* C2PtRb2 [P-3m1], holes in the valence band: r²SCAN + SOC (remark: The undoped crystal's own electrons and holes change the coefficient by 10 μV/K or more up to 10¹⁹ per cm³ at 900 K, and the second set's often at heavier doping and lower temperature too. Those values hang on the gap, and on giving electrons and holes the same relaxation time. r2SCAN usually makes a gap too narrow. HSE06 gives these bands a gap of 1.49 eV) Seebeck coefficient at 600 K (doping 1e+18 per cm³) 717 μV/K, Seebeck coefficient at 600 K (doping 1e+19 per cm³) 520 μV/K, Seebeck coefficient at 600 K (doping 1e+20 per cm³) 321 μV/K, Seebeck coefficient at 600 K (doping 1e+21 per cm³) 110 μV/K
* Bi2CaF12 [P-1], mobile electrons: r²SCAN + SOC Seebeck coefficient at 600 K (doping 1e+18 per cm³) -603 μV/K, Seebeck coefficient at 600 K (doping 1e+19 per cm³) -406 μV/K, Seebeck coefficient at 600 K (doping 1e+20 per cm³) -215 μV/K, Seebeck coefficient at 600 K (doping 1e+21 per cm³) -59 μV/K